DFT results

* Ir₂Te₂Y₇ in #44, recoil-free γ-ray resonance absorption by iridium-193: DFT-r2SCAN δIS (Ir, rel. to Ir metal) 2.36 mm/s
* Ir₂Sn₃ in #15, recoil-free γ-ray resonance absorption by iridium-193: DFT-r2SCAN δIS (Ir, rel. to Ir metal) -0.28 mm/s
* IrLa₂Sn in #63, recoil-free γ-ray resonance absorption by iridium-193: DFT-r2SCAN δIS (Ir, rel. to Ir metal) 2.87 mm/s
* IrO₆TaZn in #102, recoil-free γ-ray resonance absorption by iridium-193: DFT-r2SCAN δIS (Ir, rel. to Ir metal) -0.23 mm/s
* IrN₂Sr₂ in #139, recoil-free γ-ray resonance absorption by iridium-193: DFT-r2SCAN δIS (Ir, rel. to Ir metal) 2.91 mm/s
* Mg2IrIn in I-4m2, 193Ir Mössbauer spectrum: DFT-r2SCAN δIS (Ir, rel. to Ir metal) -0.33 mm/s
* IrMnRhW in #47, recoil-free γ-ray resonance absorption by iridium-193: DFT-r2SCAN δIS (Ir, rel. to Ir metal) 1.07 mm/s
* Ga₂Ir₄MgSc in #123, recoil-free γ-ray resonance absorption by iridium-193: DFT-r2SCAN δIS (Ir, rel. to Ir metal) -0.67 mm/s
* IrMg₃Rh₂Sn₃ in #189, recoil-free γ-ray resonance absorption by iridium-193: DFT-r2SCAN δIS (Ir, rel. to Ir metal) 0.00 mm/s
* IrTa₇ in #200, recoil-free γ-ray resonance absorption by iridium-193: DFT-r2SCAN δIS (Ir, rel. to Ir metal) 1.25 mm/s, QS(Ir) 0.00 mm/s